{"compound": "In2Ga4Sb5P", "space_group": "Cm", "method": "DFT (LDA)", "remark": "doubtful: it includes the strain energy of another functional's geometry", "mixing enthalpy with respect to Cmc21 InGa2P3 and Cmc21 InGa2Sb3 [meV atom⁻¹]": 27.98}